r2SCAN meta-GGA run on La2MnN3 in #1 finished: free-carrier plasma frequency = 0.94 eV, Fermi velocity v_F (rms) = 2.04 ×10⁵ m/s, figure of merit ρ_0λ = 127 ×10⁻¹⁶ Ω m², plasma frequency along the direction where it is lowest = 0.17 eV, highest plasma frequency ω_p in any direction = 1.55 eV, ρ × λ (best axis) = 50.9 ×10⁻¹⁶ Ω m²
r2SCAN meta-GGA run on Ta5Ga2As in #69 finished: free-carrier plasma frequency = 2.89 eV, Fermi velocity v_F (rms) = 3.01 ×10⁵ m/s, figure of merit ρ_0λ = 19.7 ×10⁻¹⁶ Ω m², plasma frequency along the direction where it is lowest = 2.22 eV, highest plasma frequency ω_p in any direction = 3.32 eV, ρ × λ (best axis) = 15.8 ×10⁻¹⁶ Ω m²
r2SCAN meta-GGA run on LaYPd4In2 in P-6m2 finished: free-carrier plasma frequency = 4.64 eV, Fermi velocity v_F (rms) = 5.79 ×10⁵ m/s, figure of merit ρ_0λ = 14.0 ×10⁻¹⁶ Ω m², plasma frequency along the direction where it is lowest = 3.41 eV, highest plasma frequency ω_p in any direction = 5.15 eV, ρ × λ (best axis) = 11.7 ×10⁻¹⁶ Ω m²
r2SCAN meta-GGA run on Fe2Ir in #12 finished: free-carrier plasma frequency = 5.19 eV, Fermi velocity v_F (rms) = 5.20 ×10⁵ m/s, figure of merit ρ_0λ = 11.1 ×10⁻¹⁶ Ω m², plasma frequency along the direction where it is lowest = 4.62 eV, highest plasma frequency ω_p in any direction = 5.50 eV, ρ × λ (best axis) = 10.3 ×10⁻¹⁶ Ω m²
r2SCAN+rVV10 run on La2GeBi in #63 finished: free-carrier plasma frequency = 2.23 eV, Fermi velocity v_F (rms) = 3.38 ×10⁵ m/s, figure of merit ρ_0λ = 35.5 ×10⁻¹⁶ Ω m², plasma frequency along the direction where it is lowest = 1.69 eV, highest plasma frequency ω_p in any direction = 2.88 eV, ρ × λ (best axis) = 20.3 ×10⁻¹⁶ Ω m²
r2SCAN+rVV10 run on Ti3TaTe8 in #166 finished: free-carrier plasma frequency = 2.39 eV, Fermi velocity v_F (rms) = 3.89 ×10⁵ m/s, figure of merit ρ_0λ = 36.2 ×10⁻¹⁶ Ω m², plasma frequency along the direction where it is lowest = 0.87 eV, highest plasma frequency ω_p in any direction = 2.86 eV, ρ × λ (best axis) = 25.6 ×10⁻¹⁶ Ω m²
r2SCAN meta-GGA run on Gd2MgRhO6 in P21/c finished: free-carrier plasma frequency = 0.37 eV, Fermi velocity v_F (rms) = 0.87 ×10⁵ m/s, figure of merit ρ_0λ = 340 ×10⁻¹⁶ Ω m², plasma frequency along the direction where it is lowest = 0.30 eV, highest plasma frequency ω_p in any direction = 0.44 eV, ρ × λ (best axis) = 256 ×10⁻¹⁶ Ω m²
r2SCAN meta-GGA run on Ba2PdZn6Al in #166 finished: free-carrier plasma frequency = 2.86 eV, Fermi velocity v_F (rms) = 3.87 ×10⁵ m/s, figure of merit ρ_0λ = 24.7 ×10⁻¹⁶ Ω m², plasma frequency along the direction where it is lowest = 2.84 eV, highest plasma frequency ω_p in any direction = 2.91 eV, ρ × λ (best axis) = 23.8 ×10⁻¹⁶ Ω m²
r2SCAN meta-GGA run on ScRuSn in #63 finished: free-carrier plasma frequency = 3.85 eV, Fermi velocity v_F (rms) = 4.60 ×10⁵ m/s, figure of merit ρ_0λ = 16.2 ×10⁻¹⁶ Ω m², plasma frequency along the direction where it is lowest = 3.61 eV, highest plasma frequency ω_p in any direction = 4.10 eV, ρ × λ (best axis) = 15.1 ×10⁻¹⁶ Ω m²
r2SCAN+rVV10 run on Na2CuSb2 in C2/m finished: free-carrier plasma frequency = 3.11 eV, Fermi velocity v_F (rms) = 5.54 ×10⁵ m/s, figure of merit ρ_0λ = 29.1 ×10⁻¹⁶ Ω m², plasma frequency along the direction where it is lowest = 2.28 eV, highest plasma frequency ω_p in any direction = 3.81 eV, ρ × λ (best axis) = 20.1 ×10⁻¹⁶ Ω m²
r2SCAN meta-GGA run on Sm-type thulium finished: free-carrier plasma frequency = 2.98 eV, Fermi velocity v_F (rms) = 3.86 ×10⁵ m/s, figure of merit ρ_0λ = 22.0 ×10⁻¹⁶ Ω m², plasma frequency along the direction where it is lowest = 1.63 eV, highest plasma frequency ω_p in any direction = 3.46 eV, ρ × λ (best axis) = 16.4 ×10⁻¹⁶ Ω m²
r2SCAN+rVV10 run on SrBiSb in Cmcm finished: free-carrier plasma frequency = 4.47 eV, Fermi velocity v_F (rms) = 8.95 ×10⁵ m/s, figure of merit ρ_0λ = 26.5 ×10⁻¹⁶ Ω m², plasma frequency along the direction where it is lowest = 1.22 eV, highest plasma frequency ω_p in any direction = 5.67 eV, ρ × λ (best axis) = 18.8 ×10⁻¹⁶ Ω m²